Calculated properties

Compound & Space group & Case & Theory & Remark & Result & experimental value \\
\hline
InSnS$_{3}$ & P$\bar{3}$1m, No. 162 & - & r²SCAN+D3(BJ) & - & lowest ω$_{opt}$(Γ) (< 0 if imaginary) 56.04 cm^-1 & - \\
ordered GeS$_{0.5}$Se$_{0.5}$ & I4$_{1}$/amd, No. 141 & at 2 GPa & PBEsol & - & lowest ω$_{opt}$(Γ) (< 0 if imaginary) -84.10 cm^-1 & - \\
Li6YLuBi4 & C2/m & - & PBEsol & - & lowest ω$_{opt}$(Γ) (< 0 if imaginary) 40.41 cm^-1 & - \\
delafossite AgInO$_{2}$ & R$\bar{3}$m, No. 166 & -2.4% uniaxial strain along [1-100] & PET-OMat-S (machine-learned potential) & - & lowest ω$_{opt}$(Γ) (< 0 if imaginary) 77.51 cm^-1 & - \\
Rb$_{2}$CdBr$_{4}$ & I4/mmm, No. 139 & on the lattice of Rb2CrBr4 & r2SCAN & - & lowest ω$_{opt}$(Γ) (< 0 if imaginary) 35.55 cm^-1 & - \\
zinc-blende BeS & F-43m & -3% biaxial strain in the (001) plane & r2SCAN & - & lowest ω$_{opt}$(Γ) (< 0 if imaginary) 582.5 cm^-1 & - \\
LaPt2Ga & P63/mmc & - & PBEsol & - & lowest ω$_{opt}$(Γ) (< 0 if imaginary) 46.23 cm^-1 & - \\
wurtzite InSb & - & - & PET-OMAD-S (machine-learned potential) & - & lowest ω$_{opt}$(Γ) (< 0 if imaginary) 32.89 cm^-1; κ$_{l}$,avg (300 K) 9.253 W/(m·K); κ$_{L}$ (⊥ c, 300 K) 8.700 W/(m·K); lattice thermal conductivity in the c direction at 300 K 10.36 W/(m·K); isotopically pure lattice thermal conductivity κ$_{pure}$ at 300 K, averaged over x, y and z 9.292 W/(m·K) & InSb (F-43m): thermal conductivity 0.18 W/(cm K) (300 K), thermal conductivity 15.5 W/(m K); InSb (zincblende, F-43m): thermal conductivity 18 W/(m K) (298 K) \\
MoCo$_{2}$ & Immm, No. 71 & - & r2SCAN & doubtful & lowest ω$_{opt}$(Γ) (< 0 if imaginary) 155.0 cm^-1 & - \\
MoPt$_{2}$Au$_{2}$ & P$\bar{3}$m1, No. 164 & - & SevenNet-l3i5 (machine-learned potential) & - & lowest ω$_{opt}$(Γ) (< 0 if imaginary) 13.11 cm^-1 & - \\
Mg$_{2}$HgSeTe$_{2}$ & Cm, No. 8 & - & HSE06 & - & lowest ω$_{opt}$(Γ) (< 0 if imaginary) 36.05 cm^-1 & - \\
NaMg$_{2}$AlSe$_{4}$ & I$\bar{4}$2m, No. 121 & - & PBEsol & - & lowest ω$_{opt}$(Γ) (< 0 if imaginary) 63.04 cm^-1; average electronic part of the relative permittivity 4.763; directionally averaged long-wavelength refractive index 2.182; birefringence (n$_{e}$ − n$_{o}$) 0.021 & - \\
Pd$_{4}$Se & P$\bar{4}$2$_{1}$c, No. 114 & -3% biaxial strain in the (001) plane, other dimensions held & r2SCAN & - & lowest ω$_{opt}$(Γ) (< 0 if imaginary) 71.73 cm^-1 & - \\
In4PSb3 & R3m & -4.5% biaxial strain in the (0001) plane & r2SCAN & - & lowest ω$_{opt}$(Γ) (< 0 if imaginary) 27.69 cm^-1 & - \\
InAl$_{3}$AsSb$_{3}$ & Amm2, No. 38 & - & PBEsol+SOC & - & lowest ω$_{opt}$(Γ) (< 0 if imaginary) 42.74 cm^-1 & - \\
SrMgScPt$_{2}$ & I$\bar{4}$m2, No. 119 & - & PET-OMat-S (machine-learned potential) & - & lowest ω$_{opt}$(Γ) (< 0 if imaginary) 86.10 cm^-1 & - \\
ordered In$_{0.25}$Ga$_{0.75}$P & R3m, No. 160 & on the lattice of InGa3As4 & PET-OMat-S (machine-learned potential) & - & lowest ω$_{opt}$(Γ) (< 0 if imaginary) 54.43 cm^-1 & - \\
HfPdCuGa$_{2}$ & I$\bar{4}$m2, No. 119 & on the lattice of HfPdCuSi2 & PET-OMat-S (machine-learned potential) & - & lowest ω$_{opt}$(Γ) (< 0 if imaginary) 99.84 cm^-1 & - \\
ZrNbMo$_{4}$ & P$\bar{3}$m1, No. 164 & on the lattice of WNbMo4 & r2SCAN & - & lowest ω$_{opt}$(Γ) (< 0 if imaginary) 179.0 cm^-1 & - \\
Sr$_{2}$HgO$_{2}$Cl$_{2}$ & C2/m, No. 12 & +1% biaxial strain in the (001) plane, other dimensions held & r2SCAN & - & lowest ω$_{opt}$(Γ) (< 0 if imaginary) 25.13 cm^-1; average electronic part of the relative permittivity 3.286; directionally averaged long-wavelength refractive index 1.813 & - \\
chalcopyrite ZnSiN$_{2}$ & - & +2% biaxial strain in the (110) plane & LDA & - & lowest ω$_{opt}$(Γ) (< 0 if imaginary) 176.0 cm^-1 & - \\
CClN & Pmmn & at 1.5 GPa & LDA & - & lowest ω$_{opt}$(Γ) (< 0 if imaginary) 97.96 cm^-1 & - \\
BaCu$_{2}$As$_{2}$ & P4/nmm, No. 129 & +1.2% shear strain between [001] and [100] & r2SCAN & - & lowest ω$_{opt}$(Γ) (< 0 if imaginary) 56.98 cm^-1 & - \\
WC-type RuB & - & - & optB88-vdW & - & lowest ω$_{opt}$(Γ) (< 0 if imaginary) 508.6 cm^-1 & - \\
In2BiSe & R-3m & on the lattice of In2BiTe & LDA & - & lowest ω$_{opt}$(Γ) (< 0 if imaginary) 55.78 cm^-1 & - \\
Be$_{2}$Cd$_{3}$Se$_{2}$Te$_{3}$ & Imm2, No. 44 & at 2 GPa & PBEsol & - & lowest ω$_{opt}$(Γ) (< 0 if imaginary) 20.58 cm^-1 & - \\
TiVW & I4mm & - & PBEsol & - & lowest ω$_{opt}$(Γ) (< 0 if imaginary) 192.9 cm^-1 & - \\
SrAl$_{2}$O$_{4}$ & P2$_{1}$, No. 4 & - & PBEsol & - & lowest ω$_{opt}$(Γ) (< 0 if imaginary) 69.74 cm^-1; average electronic part of the relative permittivity 2.959; directionally averaged long-wavelength refractive index 1.720 & refractive index 1.649 (at 589 nm, least principal value) \\
Li$_{2}$H$_{6}$PtO$_{6}$ & P$\bar{3}$, No. 147 & -2.25% biaxial strain in the (0001) plane & r²SCAN+D3(BJ) & - & lowest ω$_{opt}$(Γ) (< 0 if imaginary) 185.2 cm^-1 & - \\
3R-MoSe2 & R3m & +1.5% uniaxial strain along [11-20] & PET-OMAD-S+D3(BJ) (machine-learned potential) & - & lowest ω$_{opt}$(Γ) (< 0 if imaginary) 168.0 cm^-1 & - \\
BaAg$_{2}$Al$_{3}$ & P6/mmm, No. 191 & - & PET-OMat-S (machine-learned potential) & - & lowest ω$_{opt}$(Γ) (< 0 if imaginary) 82.40 cm^-1 & - \\
ScGaAu$_{2}$O$_{6}$ & P2/m, No. 10 & - & PBEsol & - & lowest ω$_{opt}$(Γ) (< 0 if imaginary) 48.04 cm^-1 & - \\